Computed values

| Formula | Symmetry | Theory | Result |
|---|---|---|---|
| La4Cu6MnS10 | P-1 | revPBE | volume of the conventional unit cell (21 atoms) 420.4 Å³ |
| monoclinic AlInGa4P4As2 | Cm, #8 | GGA-PBEsol | unit cell volume 522.3 Å³; number of atoms in the cell 24; volume per atom 21.76 Å³ |
| β-MoO3 | P2_1/c, #14 | GGA-PBEsol | unit cell volume 214.5 Å³; number of atoms in the cell 16 |
| IrCuSi2 | C2/m | r²SCAN | cell volume 241.6 Å³; number of formula units Z 4; volume per atom 15.10 Å³ |
| Ta3Cr | P4/mmm | SevenNet-l3i5 (machine-learned potential) | unit cell volume 67.21 Å³; number of atoms in the cell 4 |
| triclinic Y4AuAsSe2 | P-1, #2 | r²SCAN | unit cell volume (Z = 2) 394.3 Å³ |
| tetragonal Ti3Fe2Pd | P4/mmm, #123 | HSE | unit-cell volume (6 atoms) 81.49 Å³ |
| orthorhombic InAl5P2As4 | Pmm2, #25 | PET-OMat-S (machine-learned potential) | unit cell volume (Z = 1) 281.8 Å³; volume per atom 23.49 Å³ |
| rhombohedral Ta3As2Te2 | R-3m, #166 | r²SCAN | conventional cell volume (hexagonal axes, Z = 6) 921.5 Å³ |
| cubic SrCdHf2O6 | Fm-3m, #225 | SevenNet-l3i5 (machine-learned potential) | unit cell volume (40 atoms) 560.2 Å³ |
| rhombohedral PbZnSe2 | R-3m, #166 | PET-MAD-S 1.6 (machine-learned potential) | unit cell volume (hexagonal axes, Z = 3) 284.0 Å³ |
| TmNiO3 | Pnma | r2SCAN+U | unit-cell volume 205.6 Å³; number of atoms in the cell 20 |
| cubic SrO | Pm-3m, #221 | HSE | volume of the unit cell 30.02 Å³; number of formula units Z 1 |
| tetragonal CuAl4 | I4/m, #87 | r²SCAN | unit-cell volume 149.8 Å³; number of atoms in the cell 10; volume per atom 14.98 Å³ |
| hexagonal AuF3 | P6_322, #182 | WC | volume of the conventional unit cell 116.0 Å³; number of formula units Z 2 |
| WRuPd | R-3m | GGA-PBEsol | unit cell volume (hexagonal axes) 260.8 Å³; number of formula units Z 6 |
| orthorhombic LaY2Au6 | Immm, #71 | r²SCAN | unit-cell volume 414.7 Å³; number of atoms in the cell 18; volume per atom 23.04 Å³ |
| trigonal Rb2LaScS4 | P-3m1, #164 | SCAN+rVV10 | cell volume V (8 atoms) 217.6 Å³ |
| Ca2Pd3Sn2 | R3m | HSE | unit cell volume (hexagonal axes, 21 atoms) 452.4 Å³; volume per atom 21.54 Å³ |
| tetragonal Hf4MnCu | P4/mmm, #123 | PET-OMat-S (machine-learned potential) | unit cell volume 109.7 Å³; number of atoms in the cell 6; volume per atom 18.28 Å³ |
| cubic Cr3Se4 | Fd-3m, #227 | r²SCAN | volume of the conventional unit cell (Z = 8) 1190 Å³; volume per atom 21.25 Å³ |
| orthorhombic MgRhIr2 | Imma, #74 | r²SCAN | volume of the conventional unit cell (Z = 4) 229.0 Å³ |
| Mg5ScPd3Zn3 | Imm2 | r²SCAN | cell volume V 401.5 Å³; number of atoms in the cell 24; volume per atom 16.73 Å³ |
| tetragonal Na2AsF5 | I4mm, #107 | PET-MAD-S 1.6 (machine-learned potential) | unit cell volume 210.7 Å³; number of atoms in the cell 16 |
| MgZnO2 | Pmmn | rigid-ion Morse (force field) | volume of the conventional unit cell 74.30 Å³; number of formula units Z 2 |
| Ga2AsSb | Aem2 | MACE-MPA-0 (machine-learned potential) | volume of the unit cell 852.2 Å³; number of formula units Z 8 |
| cubic YO | Fm-3m, #225 | GGA-PBEsol | unit cell volume (8 atoms) 107.7 Å³ |
| PtPdCuGa | P4mm | LDA | cell volume 53.28 Å³; number of formula units Z 1; volume per atom 13.32 Å³ |
| trigonal Al2O3 | P3_121, #152 | GGA-PBEsol | volume of the conventional unit cell (Z = 3) 183.4 Å³ |
| trigonal ordered Sn0.5Si0.5O2 | P-3m1, #164 | rigid-ion Morse (force field) | unit cell volume 267.4 Å³; number of atoms in the cell 12; volume per atom 22.28 Å³ |
| Ge5Si | C2/m | GGA-PBEsol | conventional cell volume (Z = 4) 534.6 Å³ |
| tetragonal LaPdZnGa2 | I-4m2, #119 | r²SCAN | cell volume V 196.0 Å³; number of atoms in the cell 10; volume per atom 19.60 Å³ |